First-principles data

HSE06 run on BaHfBi₂ (R-3m, #166) finished: conventional cell volume (hexagonal axes) = 408.6 Å³, number of formula units Z = 3, volume per atom = 34.05 Å³
PET-OMat-S (machine-learned potential) run on ordered Ta₀.₄Nb₀.₆C (P-6m2, #187) finished: conventional cell volume = 117.0 Å³, number of atoms in the cell = 10